Calculated properties

MgPd4Zn2Ge (magnesium palladium zinc germanide) (space group P4/mmm) / r2SCAN / reflectance at a wavelength of 450 nm: 44 % / reflectance at a wavelength of 550 nm: 51 % / reflectance at a wavelength of 633 nm: 67 % / reflectance at a wavelength of 650 nm: 69 %
Hf6Zn5Ga (space group Immm) / r2SCAN / reflectance at a wavelength of 450 nm: 55 % / reflectance at a wavelength of 550 nm: 57 % / reflectance at a wavelength of 633 nm: 58 % / reflectance at a wavelength of 650 nm: 58 %
Sr2GeSi2 (space group C2/m) / r2SCAN / reflectance at a wavelength of 450 nm: 42 % / reflectance at a wavelength of 550 nm: 42 % / reflectance at a wavelength of 633 nm: 40 % / reflectance at a wavelength of 650 nm: 41 %
CaLa2Ni4Al2 (space group C2/m) / r2SCAN / reflectance at a wavelength of 450 nm: 54 % / reflectance at a wavelength of 550 nm: 54 % / reflectance at a wavelength of 633 nm: 55 % / reflectance at a wavelength of 650 nm: 56 %
Y-Pd-Zn compound YPd9Zn2 (space group P4/mmm) / r2SCAN / reflectance at a wavelength of 450 nm: 62 % / reflectance at a wavelength of 550 nm: 55 % / reflectance at a wavelength of 633 nm: 52 % / reflectance at a wavelength of 650 nm: 52 %
rock-salt LuSe (space group Fm-3m) / r2SCAN / reflectance at a wavelength of 450 nm: 33 % / reflectance at a wavelength of 550 nm: 59 % / reflectance at a wavelength of 633 nm: 74 % / reflectance at a wavelength of 650 nm: 77 %
Ag2MgInTe4 (silver magnesium indium telluride) (space group I-4) / r2SCAN+rVV10 / reflectance at a wavelength of 450 nm: 22 % / reflectance at a wavelength of 550 nm: 25 % / reflectance at a wavelength of 633 nm: 19 % / reflectance at a wavelength of 650 nm: 17 %
CaMgAg4 (space group C2/m) / r2SCAN / reflectance at a wavelength of 450 nm: 65 % / reflectance at a wavelength of 550 nm: 75 % / reflectance at a wavelength of 633 nm: 79 % / reflectance at a wavelength of 650 nm: 80 %
CaLa3Mg2 (space group P4/mmm) / r2SCAN / reflectance at a wavelength of 450 nm: 54 % / reflectance at a wavelength of 550 nm: 61 % / reflectance at a wavelength of 633 nm: 65 % / reflectance at a wavelength of 650 nm: 66 %
Ca-Mg-Cu compound CaMg4Cu2 (space group Cmmm) / r2SCAN / reflectance at a wavelength of 450 nm: 68 % / reflectance at a wavelength of 550 nm: 80 % / reflectance at a wavelength of 633 nm: 82 % / reflectance at a wavelength of 650 nm: 83 %
Sc-Mg-Pt compound ScMg2Pt (space group F-43m) / r2SCAN / reflectance at a wavelength of 450 nm: 41 % / reflectance at a wavelength of 550 nm: 45 % / reflectance at a wavelength of 633 nm: 37 % / reflectance at a wavelength of 650 nm: 39 %
Sr-Au-Al compound SrAuAl (space group P63/mmc) / r2SCAN / reflectance at a wavelength of 450 nm: 61 % / reflectance at a wavelength of 550 nm: 60 % / reflectance at a wavelength of 633 nm: 64 % / reflectance at a wavelength of 650 nm: 66 %
BaPd4Ge (barium palladium germanide) (space group C2/m) / r2SCAN / reflectance at a wavelength of 450 nm: 48 % / reflectance at a wavelength of 550 nm: 48 % / reflectance at a wavelength of 633 nm: 51 % / reflectance at a wavelength of 650 nm: 52 %
Ni-Rh-Pt compound NiRhPt (space group I4mm) / r2SCAN / reflectance at a wavelength of 450 nm: 70 % / reflectance at a wavelength of 550 nm: 73 % / reflectance at a wavelength of 633 nm: 73 % / reflectance at a wavelength of 650 nm: 73 %
Sm-Mn-Ga compound Sm2MnGa6 (space group Fm-3m) / r2SCAN / reflectance at a wavelength of 450 nm: 53 % / reflectance at a wavelength of 550 nm: 53 % / reflectance at a wavelength of 633 nm: 56 % / reflectance at a wavelength of 650 nm: 55 %
Ti5NbC5 (titanium niobium carbide) (space group C2/m) / r2SCAN / reflectance at a wavelength of 450 nm: 44 % / reflectance at a wavelength of 550 nm: 45 % / reflectance at a wavelength of 633 nm: 50 % / reflectance at a wavelength of 650 nm: 51 %
La4AuSe2S (space group P2/m) / r2SCAN+rVV10 / reflectance at a wavelength of 450 nm: 17 % / reflectance at a wavelength of 550 nm: 23 % / reflectance at a wavelength of 633 nm: 47 % / reflectance at a wavelength of 650 nm: 50 %
La-Ni-Pt-Zn compound LaNiPtZn (space group R3m) / r2SCAN / reflectance at a wavelength of 450 nm: 53 % / reflectance at a wavelength of 550 nm: 59 % / reflectance at a wavelength of 633 nm: 60 % / reflectance at a wavelength of 650 nm: 61 %
Zr-Mo-Pd compound Zr2MoPd (space group P4/mmm) / r2SCAN / reflectance at a wavelength of 450 nm: 55 % / reflectance at a wavelength of 550 nm: 55 % / reflectance at a wavelength of 633 nm: 56 % / reflectance at a wavelength of 650 nm: 57 %
ZrIr2In7 (space group I4/mmm) / r2SCAN / reflectance at a wavelength of 450 nm: 50 % / reflectance at a wavelength of 550 nm: 52 % / reflectance at a wavelength of 633 nm: 50 % / reflectance at a wavelength of 650 nm: 51 %
Pd-Ag-Sn compound Pd6AgSn (space group P4/mmm) / r2SCAN / reflectance at a wavelength of 450 nm: 56 % / reflectance at a wavelength of 550 nm: 60 % / reflectance at a wavelength of 633 nm: 62 % / reflectance at a wavelength of 650 nm: 63 %
V-Cu compound VCu2 (space group P6/mmm) / r2SCAN / reflectance at a wavelength of 450 nm: 65 % / reflectance at a wavelength of 550 nm: 59 % / reflectance at a wavelength of 633 nm: 62 % / reflectance at a wavelength of 650 nm: 63 %
Ti3AlC (titanium aluminum carbide) (space group Cmcm) / r2SCAN / reflectance at a wavelength of 450 nm: 45 % / reflectance at a wavelength of 550 nm: 49 % / reflectance at a wavelength of 633 nm: 50 % / reflectance at a wavelength of 650 nm: 50 %
GdAuIn (space group P-62m) / r2SCAN / reflectance at a wavelength of 450 nm: 46 % / reflectance at a wavelength of 550 nm: 52 % / reflectance at a wavelength of 633 nm: 57 % / reflectance at a wavelength of 650 nm: 56 %